SrCuF6 (space group R-3m)
functional: r²SCAN
log moment slope with log volume: 0.00
hydrostatic bulk modulus: 65.4 GPa

La4Pd5Pt2 (space group P2/m)
functional: r²SCAN
interband ε2 (3 eV): 15
interband ε2 (5 eV): 9.4

ScInS3 (space group Cmc21), interstitial H, in the growth that favours it most
functional: r2SCAN+rVV10 with HSE06 band edges
remark: further charges may be stable
formation energy with Fermi level at valence band top (charge +1): -0.32 eV
formation energy with Fermi level at valence band top (charge -1): 3.50 eV

LaMnTeO6 (space group C2/c)
functional: r2SCAN+U
site moments (Mn): 3.36 μB

orthorhombic SiSe2 (space group Ibam), at 2 GPa
functional: PET-MAD-S 1.6+D3(BJ) (machine-learned potential)
mean lattice thermal conductivity at 300 K: 5.117 W/(m K)
mean lattice thermal conductivity at 300 K with a single isotope of each element: 5.311 W/(m K)

Ti8FeRh3 (space group P4/mmm)
functional: r²SCAN
states at the Fermi level per eV per atom of its element (Ti 3d): 0.54
states at the Fermi level per eV per atom of its element (Fe 3d): 0.51
states at the Fermi level per eV per atom of its element (Rh 4d): 0.18

Y6AuBi2 (space group P-62m)
functional: r2SCAN+rVV10
mean Bader charge (Y): 1.26 e
mean Bader charge (Au): -3.21 e
mean Bader charge (Bi): -2.18 e

K2LiZn3F12 (space group R-3m)
functional: r²SCAN
volume: 14 Å³ per atom

CsMnRhCl6 (space group P312)
functional: r2SCAN+U+rVV10
magnetic moment: 0.6 μB per atom

Ta2Ni3Se8 (space group Pbam)
functional: r²SCAN
electron mass (along a): 0.42 m_e
electron mass (along c): 0.71 m_e
electron mass (along b): 1.0 m_e

Ba3Sn2P4 (space group C2/c)
functional: r2SCAN+rVV10
field gradient Vzz (Sn): 12.6 ×10²¹ V/m²
field gradient's asymmetry (Sn): 0.94

α-cuprous aluminum tetrachloride, mobile electrons
functional: r2SCAN + SOC
Seebeck coefficient at 300 K (doping 1e+18 per cm³): -381 μV/K
Seebeck coefficient at 300 K (doping 1e+19 per cm³): -193 μV/K
Seebeck coefficient at 300 K (doping 1e+20 per cm³): -58 μV/K